NbIr (P4/mmm), Pd substituting for Nb, 1 in 16 by DFT (r2SCAN) -> a-axis lattice constant 2.865 Å, c-axis length 3.847 Å, average of the 12 shortest interatomic distances from the doping site 2.762 Å, change in cell volume per atom -0.319 %
ThPu2N4 (Cmcm) by DFT (r2SCAN) -> unsigned on-site spin magnetic moment (Pu, w/ SOC) 3.40 Bohr magnetons, unsigned on-site spin magnetic moment (N, w/ SOC) 0.14 Bohr magnetons, net spin moment with SOC 7.72 μB per formula unit